| formula | symmetry | method | unit cell volume (32 atoms) [Å³] |
|---|---|---|---|
| Pb₆(BP₄O₁₆)(PO₄) | P4̄, No. 81 | r2SCAN meta-GGA | 468.8 |